DFT results

According to HSE06, corundum-type V2O3 (space group R-3c) has a largest spin moment on one atom of 1.674 μB. When it is measured, the ordered moment is 1.2 μB (for V).
According to rev-vdW-DF2, V$_{2}$MoSe$_{6}$ (space group P$\bar{6}$m2) (-1% uniaxial strain along [11-20]) has a largest spin moment on one atom of 0.823 μB, an energy relative to the unstrained cell of 0.918 meV/atom and a uniaxial stress, positive in tension of -1.393 GPa.